Mn2ThU7N16 (P4/mmm) was studied in r2SCAN, where its unit cell volume (Z = 1) equals 320.1 Å³ and its volume per atom equals 12.31 Å³.

Y3PdIn2Al3 (P-62m) was studied in SevenNet-l3i5 (machine-learned potential), where its unit cell volume (Z = 1) equals 198.7 Å³ and its volume per atom equals 22.08 Å³.

Within rev-vdW-DF2, HS (Fm-3m) is found to have a unit cell volume (Z = 4) of 77.14 Å³ and a volume per atom of 9.642 Å³.

Si3B10C (Cm) was studied in r2SCAN+rVV10, where its unit cell volume equals 268.2 Å³ and its number of atoms in the cell equals 28.

BiSn5Te4 (I4/mmm) was studied in r2SCAN+rVV10, where its unit cell volume equals 628.4 Å³, its number of atoms in the cell equals 20 and its volume per atom equals 31.42 Å³.

Within r2SCAN, TlLaSiS4 (P2_1) is found to have a unit cell volume (Z = 2) of 368.8 Å³.

Within PET-MAD-S 1.6 (machine-learned potential), W4C3 (Cmmm) is found to have a unit cell volume of 155.6 Å³ and a number of formula units Z of 2.

CsCl-type thallium monochloride was studied in LDA, where its unit cell volume equals 49.87 Å³, its number of atoms in the cell equals 2 and its volume per atom equals 24.94 Å³.

iridarsenite (IrAs2) (P21/c) was studied in r2SCAN, where its unit cell volume equals 211.7 Å³ and its number of atoms in the cell equals 12.

LuB2C2 (P4/mbm) was studied in r2SCAN, where its unit cell volume equals 96.80 Å³ and its number of formula units Z equals 2.

Within HSE06, CaGa2AsPO7 (R3) is found to have a unit cell volume (hexagonal axes, Z = 3) of 543.8 Å³.

Within HSE06, Mo6BGe2 (P-31m) is found to have a unit cell volume (Z = 1) of 147.9 Å³.

Within r2SCAN+D3(BJ)-ATM, Cu4O3 (I4_1/amd) is found to have a unit cell volume (Z = 4) of 328.5 Å³.

Within PET-OMat-S (machine-learned potential), HfW2Si6 (C2/m) is found to have a unit cell volume (18 atoms) of 261.4 Å³ and a volume per atom of 14.52 Å³.

Within PBEsol, Cs2AuBiI6 (P4/mmm) is found to have a unit cell volume (Z = 1) of 428.1 Å³.

Within PBEsol, AgAuS2 (C2/m) is found to have a unit cell volume (8 atoms) of 157.2 Å³ and a volume per atom of 19.65 Å³.

Sc6NiTe2 (P-62m) was studied in r2SCAN, where its unit cell volume equals 194.9 Å³ and its number of formula units Z equals 1.

Within r2SCAN+rVV10, TlGaCl6 (P-1) is found to have a unit cell volume (16 atoms) of 412.3 Å³.

Ba3Mo2O5N2 (Imm2) was studied in r2SCAN, where its unit cell volume equals 354.0 Å³ and its number of atoms in the cell equals 24.

MoWS2Se2 (P-6m2) was studied in PBE+D3(BJ), where its unit cell volume equals 110.8 Å³, its number of formula units Z equals 1 and its volume per atom equals 18.47 Å³.

Within r2SCAN+rVV10, K3V5O14 (P31m) is found to have a unit cell volume (Z = 1) of 315.3 Å³.

Within r2SCAN, Rb2MnS2 (Ibam) is found to have a unit cell volume of 588.4 Å³, a number of formula units Z of 4 and a volume per atom of 29.42 Å³.

Within r2SCAN, Y5Ga2Al (I4/mcm) is found to have a unit cell volume of 846.1 Å³, a number of atoms in the cell of 32 and a volume per atom of 26.44 Å³.

Within r2SCAN, Na3In3Te2Se4 (R3m) is found to have a unit cell volume (hexagonal axes) of 943.6 Å³ and a number of formula units Z of 3.